Computed values

Calculations on AlAgSe2 [P42/m, #84] with WC (remark: doubtful: it includes the strain energy of another functional's geometry) yield an energy difference ΔE with respect to the P-4m2 phase of 36.54 meV atom⁻¹.